{"compound": "Al4CO4", "space_group": "Cmc21", "method": "r2SCAN", "EFG tensor eigenvalue Vzz for C [×10²¹ V/m²]": 0.46, "(Vxx − Vyy)/Vzz at the C site": 0.15}
{"compound": "tetragonal sodium scandium vanadium fluoride NaScVF₆", "space_group": "P4₂nm, tetragonal", "method": "r2SCAN+U", "volume magnetization μ0M [T]": 0.30}
{"compound": "monazite-type VLaO₄", "method": "derived from HSE06, and from the study of doping limits (r2SCAN, against HSE06's band edges)", "energy difference between the n-type and p-type doping limits [eV]": 3.08}
{"compound": "Cu2HgSnSTe3", "space_group": "Cm", "system": "at 1.5 GPa", "method": "r2SCAN", "longest Te–neighbour distance in the first coordination sphere [Å]": 2.814, "volumetric change [%]": -2.636}
{"compound": "Sc2HfCO2", "space_group": "P63/mmc", "method": "LDA", "mean atomic volume [A^3/atom]": 11.2}
{"compound": "tetragonal calcium tin germanide Ca₂SnGe₂", "space_group": "P4/mbm, tetragonal", "method": "r2SCAN", "σ_abs/V for a small spherical nanoparticle in water at λ = 400–700 nm [μm²/μm³]": 15, "σ_abs/V for a small spherical nanoparticle in water at λ = 700–1350 nm [μm²/μm³]": 8.2}
{"compound": "double perovskite Ca₂NaIO₆", "system": "electrons as charge carriers", "method": "r2SCAN+SOC", "S at carrier concentration 1e+18 cm⁻³ and T = 900 K [μV/K]": -601, "S at carrier concentration 1e+19 cm⁻³ and T = 900 K [μV/K]": -403, "S at carrier concentration 1e+20 cm⁻³ and T = 900 K [μV/K]": -214, "S at carrier concentration 1e+21 cm⁻³ and T = 900 K [μV/K]": -71}
{"compound": "Fe4GaAl3", "space_group": "Pmmm", "method": "r2SCAN", "EFG tensor eigenvalue Vzz for Ga [×10²¹ V/m²]": -2.63, "(Vxx − Vyy)/Vzz at the Ga site": 0.28, "magnitude of CQ(Ga) [MHz]": 10.9, "highest zero-field quadrupole resonance frequency of the Ga nuclei [MHz]": 5.51}
{"compound": "monoclinic MgBiS₂Br", "space_group": "C2/m, monoclinic", "method": "r2SCAN", "effective mass of electrons [m_0]": 0.46}
{"compound": "AgGa4Al3", "space_group": "C2/m", "system": "(010) surface, 5.8 Å film", "method": "PBEsol", "density of states N(E) averaged over approximately EF ± 0.2 eV [states/eV per atom]": 0.388}
{"compound": "trigonal scandium aluminum nitride ScAl₅N₆", "space_group": "P3m1, trigonal", "system": "(0001) plane strained biaxially by -1.5%", "method": "PET-OMAD-S (machine-learned potential)", "mean atomic volume [A^3/atom]": 10.8}
{"compound": "hexagonal molybdenum selenide Mo₉Se₁₁", "space_group": "P6₃/m, hexagonal", "system": "dilute Ni impurity", "method": "r2SCAN", "remark": "it replaces Mo", "solution energy at the solubility limit [eV]": 0.37, "misfit volume ΔV [Å³ per solute atom]": -1.5}